r2SCAN+rVV10 with HSE06 band edges run on Cu3VS4(110) [P-43m]/TeO3(01-12) [R-3c] heterointerface finished: valence offset (film less substrate) = 2.15 eV, conduction offset (film less substrate) = 1.00 eV
r2SCAN+rVV10 with HSE06 band edges run on InSe(0001) [P6_3/mmc]/Tm2O3(110) [Ia-3] heterointerface (remark: 4f levels left out) finished: valence offset (film less substrate) = 0.76 eV, conduction offset (film less substrate) = -3.77 eV
r2SCAN+rVV10 with HSE06 band edges run on P63mc BeO(11-20) on R-3m Cs2O(0001) finished: valence offset (film less substrate) = -6.01 eV, conduction offset (film less substrate) = 1.32 eV
HSE06 run on AgI(100) [F-43m]/CuInTe2(001) [I-42d] heterointerface, lattice match 3 (remark: not checked against measurements) finished: valence offset (film less substrate) = -0.63 eV, conduction offset (film less substrate) = 0.80 eV
r2SCAN+rVV10 with HSE06 band edges run on AlN(10-10) [P6_3mc]/CaMoO4(101) [I4_1/a] heterointerface, lattice match 2 finished: valence offset (film less substrate) = 2.00 eV, conduction offset (film less substrate) = 2.83 eV
r2SCAN+rVV10 with HSE06 band edges run on ScVO4(101) [I4_1/amd]/AlP(110) [F-43m] heterointerface finished: valence offset (film less substrate) = -2.77 eV, conduction offset (film less substrate) = -0.894 eV
r2SCAN+rVV10 with HSE06 band edges run on GaP(110) [F-43m]/Y2MoO6(100) [C2/c] heterointerface, lattice match 2 finished: valence offset (film less substrate) = 1.33 eV, conduction offset (film less substrate) = 0.209 eV
r2SCAN+rVV10 with HSE06 band edges run on AlInN2(010) [Pmc2_1] [wurtzite (10-10)]/Ga2O3(100) [C2/m] heterointerface finished: valence offset (film less substrate) = 1.78 eV, conduction offset (film less substrate) = 0.131 eV
r2SCAN+rVV10 with HSE06 band edges run on CaS(100) [Fm-3m]/Ge(100) [Fd-3m] heterointerface finished: valence offset (film less substrate) = -2.62 eV, conduction offset (film less substrate) = 0.103 eV
r2SCAN+rVV10 with HSE06 band edges run on P63/mmc AgAlO2(10-10) on I4/mmm Ba3In2O6(001) finished: valence offset (film less substrate) = -0.74 eV, conduction offset (film less substrate) = 0.02 eV
r2SCAN+rVV10 with HSE06 band edges run on ZnS(100) [F-43m]/CuAlTe2(001) [I-42d] heterointerface finished: valence offset (film less substrate) = -1.50 eV, conduction offset (film less substrate) = -0.21 eV
r2SCAN+rVV10 with HSE06 band edges run on Cs2O(0001) [R-3m]/Ca2SnO4(010) [Pbam] heterointerface finished: valence offset (film less substrate) = 2.22 eV, conduction offset (film less substrate) = 0.01 eV
r2SCAN+rVV10 with HSE06 band edges run on YF3(101) [Pnma]/SrZnF4(112) [I4_1/a] heterointerface finished: valence offset (film less substrate) = -0.61 eV, conduction offset (film less substrate) = 2.05 eV
r2SCAN+rVV10 with HSE06 band edges run on AlGaAs2(112) [P-4m2] [zincblende (110)]/ZnF2(100) [P4_2/mnm] heterointerface finished: valence offset (film less substrate) = 4.96 eV, conduction offset (film less substrate) = 0.561 eV
r2SCAN+rVV10 with HSE06 band edges run on ZnTe(110) [F-43m]/Si2CN4(100) [Aea2] heterointerface finished: valence offset (film less substrate) = 1.19 eV, conduction offset (film less substrate) = -2.54 eV
r2SCAN+rVV10 with HSE06 band edges run on SrF2(110) [Fm-3m]/Sr2Nb2O7(010) [Cmc2_1] heterointerface finished: valence offset (film less substrate) = -2.55 eV, conduction offset (film less substrate) = 2.47 eV
r2SCAN+rVV10 run on CuAlTe2(001) [I-42d]/CdSnAs2(100) [I-42d] heterointerface, lattice match 2 (remark: not checked against measurements) finished: valence offset (film less substrate) = 0.55 eV, conduction offset (film less substrate) = 2.11 eV
r2SCAN+rVV10 with HSE06 band edges run on LiBr(110) [Fm-3m]/PbO(100) [Pbcm] heterointerface finished: valence offset (film less substrate) = -1.83 eV, conduction offset (film less substrate) = 1.40 eV
r2SCAN+rVV10 with HSE06 band edges run on GeO2(110) [P4_2/mnm]/CuGaSe2(101) [I-42d] heterointerface finished: valence offset (film less substrate) = -3.27 eV, conduction offset (film less substrate) = -0.887 eV
r2SCAN+rVV10 with HSE06 band edges run on CdBr2(0001) [P6_3mc] [4H polytype]/HfO2(111) [Fm-3m] heterointerface finished: valence offset (film less substrate) = -0.13 eV, conduction offset (film less substrate) = -1.67 eV
r2SCAN+rVV10 with HSE06 band edges run on Ag3AsS4(010) [Pmn2_1]/Sb2Te3(0001) [R-3m] heterointerface finished: valence offset (film less substrate) = -1.10 eV, conduction offset (film less substrate) = 0.275 eV
r2SCAN+rVV10 with HSE06 band edges run on MoO3(100) [Pnma]/PbS(100) [Fm-3m] heterointerface finished: valence offset (film less substrate) = -2.62 eV
r2SCAN+rVV10 with HSE06 band edges run on K2PtS2(001) [Immm]/BaO(100) [Fm-3m] heterointerface finished: valence offset (film less substrate) = 0.69 eV, conduction offset (film less substrate) = -0.13 eV
r2SCAN+rVV10 with HSE06 band edges run on R3m RbIO3(11-20) on Fd-3m C(110) finished: valence offset (film less substrate) = 0.0424 eV, conduction offset (film less substrate) = -1.67 eV